Simulation summary

We ran r2SCAN+rVV10 on P41212 SiO2(100) on F-43m CdS(110) and found that its shortest interatomic distance across the interface is 2.13 Å. We ran r2SCAN meta-GGA on Lu4Hf3O12 (P-1) and found that its hole Fröhlich polaron binding energy is 422 meV and its Fröhlich binding energy for electrons is 216 meV. We ran r2SCAN with spin–orbit coupling on RbInTe2 (I4/mcm) and found that its magnitude of the valence-band spin splitting is 0.00 meV, its VB spin-splitting coefficient α is 0.00 eV Å, its conduction-band spin splitting is 0.00 meV and its spin-splitting strength α in the conduction band is 0.00 eV Å. When AlPSe2S2 (P222) is calculated with HSE06 hybrid DFT, the computed VBM–CBM gap is 2.50 eV. We ran r2SCAN+rVV10 on TaWS4 (Pm) and found that its elastic constant C46 is 3.5 GPa. When 4H-strontium manganite (transition: Néel) is calculated with HSE06 fit to orders, the mean-field T_N from exchange constants fitted to magnetic orderings in HSE06 is 278 K, the θCW (HSE06, fit to magnetic configurations) is -317 K, the HSE06 spin-wave bandwidth from exchange constants fitted to magnetic orderings is 47 meV and the magnon velocity from HSE06 energy mapping is 13.7 km/s. We ran r2SCAN with spin–orbit coupling on conduction electrons in AgAlO2 (silver aluminate) (P63/mmc) and found that its maximum power factor divided by relaxation time at 300 K is 4.2 ×10¹⁰ W/(m K² s), its maximum power factor divided by relaxation time at 600 K is 12 ×10¹⁰ W/(m K² s) and its maximum power factor divided by relaxation time at 900 K is 20 ×10¹⁰ W/(m K² s). When a (011) slab of zinkosite (zinc sulfate) is calculated with r2SCAN meta-GGA, the surface ionization potential (IP) is 8.16 eV. We ran r2SCAN+rVV10 on C14H8ClCuN4 (P2/c) and found that its mean Bader effective charge QB of Cu is 0.73 e, its mean Bader effective charge QB of C is 0.31 e, its mean Bader effective charge QB of N is -1.28 e, its mean Bader effective charge QB of H is 0.09 e and its mean Bader effective charge QB of Cl is -0.68 e. We ran r2SCAN with HSE06 band edges on Ge on P's site in MgGeP2 (I-42d) (in the growth that favours it most) and found that its formation energy with the Fermi level at midgap is 1.53 eV. We ran r2SCAN+rVV10 on BaTaSe3 (P21/c) and found that its principal EFG component Vzz at the Ba site is 8.85 ×10²¹ V/m², its quadrupole asymmetry parameter for barium is 0.84, its Ba quadrupolar coupling constant CQ (absolute value) is 50.5 MHz, its max. NQR freq. (Ba) is 28.1 MHz, its principal EFG component Vzz at the Ta site is -12.7 ×10²¹ V/m² and its quadrupole asymmetry parameter for tantalum is 0.85. When CoPt8 (I4/mmm) (5 GPa) is calculated with HSEsol, the density of electronic states g(E) within roughly 0.2 eV on either side of the Fermi level is 0.611 states/eV per atom, the spin polarization near EF is 3.06 % and the largest local spin magnetic moment μ_spin is 2.473 Bohr magnetons. When MgScZnGa (Pmmm) is calculated with GGA-PBEsol, the V/N is 17.7 Å³/atom. When a (001) slab of CuTa2O6 (copper(II) tantalate) (P-1) (thickness t = 11.9 Å) is calculated with r2SCAN meta-GGA (remark: not the ground state), the computed VBM–CBM gap is 1.57 eV. In experiments on bulk CuTa2O6 (phase not stated), the band gap is 2.4 eV. When cubic MgPd(111) on a fcc Au(111) substrate, coincidence cell 2 is calculated with r2SCAN+rVV10, the ideal work of separation (W_sep) is 2.49 J/m2, the shortest interatomic distance across the interface is 2.59 Å and the contact potential difference is -0.690 eV. We ran r2SCAN+rVV10 on C14H15NO3S (P21) and found that its B/G ratio is 2.25, its longitudinal sound velocity vL is 3.61 km/s, its shear wave velocity is 1.91 km/s, its Debye sound velocity vD is 2.13 km/s, its T_Debye is 299 K and its glass limit of κ_lat is 0.91 W m-1 K-1. We ran r2SCAN+rVV10 on RbNaAu2Se2 (Amm2) and found that its computed smallest direct gap is 2.29 eV and its computed band gap including spin-orbit coupling is 1.74 eV. We ran GGA-PBEsol on Ta2O5 (tantalum pentoxide) (C2/m) and found that its computed VBM–CBM gap is 3.14 eV. Experiment gives Ta2O5 (phase not stated) a band gap of 3.9 eV. When GdYS2F2 (P4mm) is calculated with r2SCAN meta-GGA, the distance to the convex hull is 2 meV/atom, the crystal binding energy relative to isolated atoms is 5.96 eV/atom and the ρ_calc is 5.83 g cm⁻³. When kilchoanite (tricalcium disilicate) is calculated with r2SCAN+U ΔSCF, scaled to measurement, the estimated position of the lowest-energy 4f–5d absorption of trivalent cerium is 3.39 eV. We ran r2SCAN meta-GGA on MgZr3C (Cmcm) and found that its mean Bader effective charge QB of Mg is 0.79 e, its mean Bader effective charge QB of Zr is 0.58 e and its mean Bader effective charge QB of C is -2.53 e. We ran r2SCAN meta-GGA on MgNi2Sn2 (Pmmn) and found that its plasma frequency is 5.15 eV, its rms electron group velocity at EF is 6.92 ×10⁵ m/s, its λ × ρ0 is 13.4 ×10⁻¹⁶ Ω m², its lowest Drude plasma frequency is 3.68 eV, its ħω_p (max) is 5.85 eV and its best-axis ρλ is 10.5 ×10⁻¹⁶ Ω m². When Y6NiRh (Pmc21) is calculated with r2SCAN meta-GGA, the average spin moment per Ni atom including induced moments is 0.13 Bohr magnetons and the average spin moment per Rh atom including induced moments is 0.10 Bohr magnetons. We ran r2SCAN meta-GGA on Eu2Co(SO4)2(TeO3)2 (P-1) and found that its N(EF) including spin-orbit coupling is 0.52 per eV per atom.